{"compound": "Ge5C3", "space_group": "Cm", "method": "GFN1-xTB (tight binding)", "cell volume per atom [Å³/atom]": 15.5}
{"compound": "monoclinic lithium calcium iodide (LiCaI3)", "space_group": "P21/m", "method": "r2SCAN+rVV10", "distance to the convex hull [meV/atom]": 17, "cohesion energy [eV/atom]": 3.28, "ρ [g/cm3]": 3.84, "spin-orbit-corrected formation energy per atom [eV/atom]": -1.620}
{"compound": "orthorhombic RaSbO2At", "space_group": "Cmcm", "method": "r2SCAN+rVV10", "enthalpy of formation [eV/atom]": -1.96}
{"compound": "tetragonal yttrium manganese nickel carbide (YMnNiC2)", "space_group": "I-4m2", "method": "r²SCAN", "ρλ along the worst axis [×10⁻¹⁶ Ω m²]": 13.5}
{"compound": "Hf2NiSi3", "space_group": "Fmmm", "method": "r²SCAN", "mean imaginary part of the interband dielectric function from 800 to 2500 nm": 36}
{"compound": "MgZn2F6", "space_group": "P-31m", "method": "rMS-RPBEl", "computed energy gap [eV]": 4.79}
{"compound": "3R-MoTe2", "space_group": "R3m", "system": "(0001) surface, ending in Te over Mo, from the bulk band edges", "measured": "MoTe2 (P63/mmc): surface ionisation energy = 4.9 eV ((0001) face, photoemission)", "method": "HSE", "VBM depth below vacuum [eV]": 5.02}
{"compound": "tetragonal yttrium gallium germanide (Y5Ga2Ge)", "space_group": "I4/mcm", "method": "r²SCAN", "per-atom electron population of the occupied Ge(4s) states": 1.4, "germanium 4s band centre (filled states only, Fermi level at zero) [eV]": -8.46, "per-atom electron population of the occupied Ge(4p) states": 3.3, "germanium 4p band centre (filled states only, Fermi level at zero) [eV]": -2.26}